Ge2 Mg1 O5 (P-1), oxygen vacancy defect, lattice site 2i, frac. coords [0.12, 0.95, 0.25]
functional: DFT-HSE06
transition level above valence band (+2/0): 3.03 eV
transition level below conduction band (+2/0): 1.64 eV
transition level above valence band (0/-1): 4.60 eV
transition level below conduction band (0/-1): 0.06 eV
transition level above valence band (-1/-2): 4.65 eV
transition level below conduction band (-1/-2): 0.01 eV

Al3 Cu1 P2 Se2 (P-4m2), substitutional magnesium on the copper site
functional: DFT-HSE06
transition level above valence band (+1/0): 1.83 eV
transition level below conduction band (+1/0): 0.08 eV

a-Ga40O60, substitutional antimony on the gallium site, mean across sites
functional: DFT-HSE06
remark: this method failed its lab check; a learned potential made the glass; often metastable
transition level above valence band (0/-1): 4.63 eV
transition level below conduction band (0/-1): -0.90 eV

magnesium mercury telluride (Mg2HgTe3) (Cc), magnesium self-interstitial
functional: r2SCAN+rVV10 with HSE06 band edges
remark: further charges may be stable
transition level above valence band (+2/0): 1.51 eV
transition level below conduction band (+2/0): 0.57 eV

SrCu2GeS4 (P3221), Cu vacancy
functional: DFT-HSE06
transition level above valence band (0/-1): 0.08 eV
transition level below conduction band (0/-1): 2.31 eV

a-Ge33.33O66.67, substitutional zirconium on the germanium site, mean across sites
functional: DFT-HSE06
remark: this method failed its lab check; a learned potential made the glass; the carrier often lies away from the defect
transition level above valence band (0/-1): 5.42 eV
transition level below conduction band (0/-1): -0.24 eV

Cd2GeP4 (Pnma), Cd vacancy
functional: DFT-HSE06
remark: further charges may be stable
transition level above valence band (0/-1): 0.04 eV
transition level below conduction band (0/-1): 1.22 eV
transition level above valence band (-1/-2): 0.16 eV
transition level below conduction band (-1/-2): 1.10 eV

HgCd7Te8 (F-43m), Te on Hg's site
functional: r2SCAN+rVV10 with HSE06 band edges
remark: further charges may be stable
transition level above valence band (+2/+1): 0.17 eV
transition level below conduction band (+2/+1): 1.11 eV
transition level above valence band (+1/0): 0.40 eV
transition level below conduction band (+1/0): 0.88 eV

monoclinic HfO2 (P21/c), Y on Hf's site next to Y on Hf's site
functional: PBE0
remark: the host may rearrange around Y_Hf–Y_Hf(+1)
transition level above valence band (+1/0): 0.72 eV

HP-clinoenstatite magnesium metasilicate, magnesium-on-silicon antisite
functional: r2SCAN with HSE06 band edges
transition level above valence band (+2/+1): 0.28 eV
transition level below conduction band (+2/+1): 6.36 eV
transition level above valence band (-1/-2): 3.01 eV
transition level below conduction band (-1/-2): 3.63 eV

strontium zinc molybdenum oxide (Sr2ZnMoO6) (I4/m), substitutional niobium on the molybdenum site
functional: r2SCAN with HSE06 band edges
transition level above valence band (+1/-1): 0.83 eV
transition level below conduction band (+1/-1): 2.81 eV

Dy3CuGeSe7 (P63), Dy on Ge's site
functional: r2SCAN with HSE06 band edges
remark: 4f levels left out
transition level above valence band (0/-1): 0.04 eV
transition level below conduction band (0/-1): 2.00 eV

spinel CdSc2Se4, substitutional zirconium on the scandium site
functional: DD-RSH-CAM
transition level above valence band (+1/0): 1.69 eV
transition level below conduction band (+1/0): 0.01 eV

Ba1 O2 Se2 Sr1 Zn2 (P3m1), zinc vacancy defect, 1c site (2/3, 1/3, 0.77)
functional: r2SCAN with HSE06 band edges
transition level above valence band (+3/+2): 0.20 eV
transition level below conduction band (+3/+2): 2.94 eV
transition level above valence band (+2/0): 0.61 eV
transition level below conduction band (+2/0): 2.52 eV
transition level above valence band (0/-2): 1.40 eV
transition level below conduction band (0/-2): 1.73 eV

CuPt-ordered Ga2AsP (R3m), As vacancy
functional: r2SCAN with HSE06 band edges
remark: further charges may be stable
transition level above valence band (+1/0): 0.64 eV
transition level below conduction band (+1/0): 1.21 eV
transition level above valence band (0/-1): 0.79 eV
transition level below conduction band (0/-1): 1.07 eV
transition level above valence band (-1/-2): 1.32 eV
transition level below conduction band (-1/-2): 0.53 eV

barium bismuth oxide (BaBi2O4) (C2/m), oxygen vacancy defect, lattice site 4i, frac. coords [0.34, 0, 0.58]
functional: DD-RSH-CAM
remark: further charges may be stable
transition level above valence band (+2/0): 3.00 eV
transition level below conduction band (+2/0): 1.55 eV

In2 Se3 Te1 Zn1 (P1), substitutional aluminum on the zinc site
functional: DFT-HSE06
transition level above valence band (+1/0): 1.64 eV
transition level below conduction band (+1/0): 0.02 eV

Be1 Mg1 P4 Si2 (I-4), substitutional terbium on the magnesium site
functional: r2SCAN with HSE06 band edges
remark: 4f levels left out
transition level above valence band (+1/0): 1.93 eV
transition level below conduction band (+1/0): 0.05 eV

a-O60Y40, substitutional strontium on the yttrium site, mean across sites
functional: DFT-HSE06
remark: this method failed its lab check; a learned potential made the glass
transition level above valence band (0/-1): 1.02 eV
transition level below conduction band (0/-1): 4.17 eV

MgZn4S5 (P3m1), S vacancy, site 1a at 0 0 0.13
functional: DFT-HSE06
transition level above valence band (+2/0): 1.78 eV
transition level below conduction band (+2/0): 1.67 eV
transition level above valence band (0/-1): 3.22 eV
transition level below conduction band (0/-1): 0.23 eV
transition level above valence band (-1/-2): 3.44 eV
transition level below conduction band (-1/-2): 0.01 eV

strontium niobium oxide (SrNb2O4) (Pbcm), oxygen vacancy defect, crystallographic site 4d, (x, y, z) = (0.49, 0.65, 0.25)
functional: r2SCAN with HSE06 band edges
transition level above valence band (0/-1): 1.37 eV
transition level below conduction band (0/-1): 0.52 eV
transition level above valence band (-1/-2): 1.87 eV
transition level below conduction band (-1/-2): 0.02 eV

alpha-quartz silica (P3221), complex formed by the lithium interstitial and a silicon vacancy defect
functional: DFT-HSE06
remark: the host may rearrange around v_Si–Li_i(0); the host may rearrange around v_Si–Li_i(-1)
transition level above valence band (0/-1): 2.61 eV
transition level below conduction band (0/-1): 5.17 eV

aluminum telluride (Al2Te5) (C2/m), substitutional bromine on the tellurium site, lattice site 4i, frac. coords [0.41, 0, 0.12]
functional: r2SCAN+rVV10 with HSE06 band edges
remark: further charges may be stable
transition level above valence band (+1/-1): 1.03 eV
transition level below conduction band (+1/-1): 0.40 eV

thortveitite-type zinc pyrophosphate, oxygen self-interstitial
functional: DFT-HSE06
remark: further charges may be stable
transition level above valence band (0/-2): 2.35 eV
transition level below conduction band (0/-2): 3.58 eV

a-O60Sr20Ti20, substitutional carbon on the oxygen site, mean across sites
functional: DFT-HSE06
remark: this method failed its lab check; a learned potential made the glass
transition level above valence band (-1/-2): 3.31 eV
transition level below conduction band (-1/-2): 1.50 eV
transition level above valence band (+1/-1): 3.48 eV
transition level below conduction band (+1/-1): 1.33 eV
transition level above valence band (0/-2): 3.48 eV
transition level below conduction band (0/-2): 1.32 eV

Pt1 Sb1 Si1 (Pbca), hydrogen interstitial
functional: r2SCAN with HSE06 band edges
transition level above valence band (+1/0): 0.38 eV
transition level below conduction band (+1/0): 0.01 eV

orthorhombic LaYO3 (Pnma), O vacancy, site 8d at 0.19 0.57 0.69
functional: DFT-HSE06
remark: further charges may be stable
transition level above valence band (-1/-2): 5.56 eV
transition level below conduction band (-1/-2): 0.77 eV

gallium aluminum fluoride (GaAlF6) (R-3), substitutional sulfur on the fluorine site
functional: DFT-HSE06
remark: further charges may be stable
transition level above valence band (+3/+1): 2.96 eV
transition level below conduction band (+3/+1): 5.97 eV
transition level above valence band (+1/0): 3.96 eV
transition level below conduction band (+1/0): 4.97 eV
transition level above valence band (0/-1): 5.99 eV
transition level below conduction band (0/-1): 2.93 eV

weberite-type calcium pyroantimonate, antimony-on-calcium antisite, 4a (0, 0, 0)
functional: r2SCAN with HSE06 band edges
remark: further charges may be stable
transition level above valence band (+3/+1): 1.69 eV
transition level below conduction band (+3/+1): 2.10 eV

Br1 H1 K2 O1 (P21/m), hydrogen self-interstitial
functional: DD-RSH-CAM
transition level above valence band (+1/-1): 6.01 eV
transition level below conduction band (+1/-1): 1.70 eV

chalcostibite CuSbS2 (Pnma), Sb on S's site, site 4c at 0.12 0.25 0.32
functional: DFT-HSE06
remark: further charges may be stable
transition level above valence band (0/-1): 0.49 eV
transition level below conduction band (0/-1): 1.13 eV

B10 H4 K4 O19 (C2/c), substitutional beryllium on the boron site, at (0.04, 0.34, 0.83), Wyckoff 8f
functional: r2SCAN with HSE06 band edges
remark: further charges may be stable
transition level above valence band (0/-1): 1.78 eV
transition level below conduction band (0/-1): 5.23 eV